Simulation summary

| Formula | Symmetry | Method | Result |
|---|---|---|---|
| Y2SnSi2 | P4/mbm | r2SCAN meta-GGA | Y 4d partial density of states at the Fermi level per eV per Y atom 0.51; Sn 5s partial density of states at the Fermi level per eV per Sn atom 0.081; Sn 5p partial density of states at the Fermi level per eV per Sn atom 0.32; Si 3p partial density of states at the Fermi level per eV per Si atom 0.18 |
| Ca2InSn | P2_1/m | r2SCAN meta-GGA | Ca 3d partial density of states at the Fermi level per eV per Ca atom 0.30; In 5s partial density of states at the Fermi level per eV per In atom 0.014; In 5p partial density of states at the Fermi level per eV per In atom 0.58; Sn 5s partial density of states at the Fermi level per eV per Sn atom 0.007; Sn 5p partial density of states at the Fermi level per eV per Sn atom 0.25 |